formula  space group  case  functional  result
ilmenite magnesium metastannate (MgSnO3)  -  -  PBEsol  average linear CTE at 300 K 7.633 ppm/°C; overall Grueneisen parameter (T = 300 K) 1.242; constant-pressure heat capacity (Cp) at 300 K 95.40 J/(mol K); entropy at 298.15 K 83.55 J/(mol K)
Co$_{8}$Ga  I4/mmm  -  PBEsol+DMFT  linear specific heat coefficient γ 148.95 mJ/(mol K²)
Ca$_{2}$Ni$_{4}$InSi$_{3}$  P-4m2  -  r2SCAN  energy above the ground-state hull 108 meV/atom; E$_{coh}$ 4.43 eV atom⁻¹; density of states at the Fermi energy 0.58 per eV per atom; unenhanced Sommerfeld coefficient γ 13.7 mJ/(mol K²); ρ 5.31 g cm⁻³
Ta$_{2}$Ir$_{2}$In  P4/mbm  -  r2SCAN  energy above the ground-state hull 46 meV/atom; E$_{coh}$ 7.00 eV atom⁻¹; density of states at the Fermi energy 0.49 per eV per atom; unenhanced Sommerfeld coefficient γ 5.75 mJ/(mol K²); ρ 16.38 g cm⁻³; ΔH$_{f}$ (incl. SOC) -0.493 eV atom⁻¹
potassium closo-hexaborate (K$_{2}$B$_{6}$H$_{6}$)  Fm-3m  -  r2SCAN  vibrational entropy S$_{vib}$ at T = 50 K 22 J/(mol K); vibrational entropy S$_{vib}$ at T = 100 K 67 J/(mol K); vibrational entropy S$_{vib}$ at T = 200 K 136 J/(mol K); vibrational entropy S$_{vib}$ at T = 298 K 192 J/(mol K); vibrational entropy S$_{vib}$ at T = 600 K 337 J/(mol K); vibrational entropy S$_{vib}$ at T = 1000 K 477 J/(mol K)
VAu  P4/mmm  -  PBEsol+DMFT  linear specific heat coefficient γ 11.416 mJ/(mol K²)
RhSn$_{2}$  Cmce  ε_[100] = +1%, uniaxial  PBEsol+DMFT  linear specific heat coefficient γ 2.406 mJ/(mol K²)
BaAuVTe$_{3}$  P2$_{1}$/m  -  r2SCAN+rVV10  energy above the ground-state hull 93 meV/atom; E$_{coh}$ 3.97 eV atom⁻¹; density of states at the Fermi energy 0.36 per eV per atom; unenhanced Sommerfeld coefficient γ 5.04 mJ/(mol K²); ρ 7.20 g cm⁻³; ΔH$_{f}$ (incl. SOC) -0.880 eV atom⁻¹
TiVCo2  P4/mmm  -  r2SCAN  energy above the ground-state hull 12 meV/atom; E$_{coh}$ 4.97 eV atom⁻¹; density of states at the Fermi energy 0.76 per eV per atom; unenhanced Sommerfeld coefficient γ 7.12 mJ/(mol K²); ρ 7.09 g cm⁻³
Y$_{3}$Ni$_{3}$Zn$_{8}$  Immm  -  r2SCAN  energy above the ground-state hull 44 meV/atom; E$_{coh}$ 3.09 eV atom⁻¹; density of states at the Fermi energy 0.48 per eV per atom; unenhanced Sommerfeld coefficient γ 15.7 mJ/(mol K²); ρ 6.94 g cm⁻³
Ba$_{2}$Pt$_{2}$Sn  C2/c  -  r2SCAN  energy above the ground-state hull 49 meV/atom; E$_{coh}$ 4.62 eV atom⁻¹; density of states at the Fermi energy 0.63 per eV per atom; unenhanced Sommerfeld coefficient γ 7.45 mJ/(mol K²); ρ 9.46 g cm⁻³; ΔH$_{f}$ (incl. SOC) -0.850 eV atom⁻¹
Al$_{11}$O$_{15}$N  P1  -  r2SCAN  C$_{V}$ at 50 K 11 J/(mol K); C$_{V}$ at 100 K 81 J/(mol K); C$_{V}$ at 200 K 284 J/(mol K); C$_{V}$ at 298 K 424 J/(mol K); C$_{V}$ at 600 K 591 J/(mol K); C$_{V}$ at 1000 K 643 J/(mol K)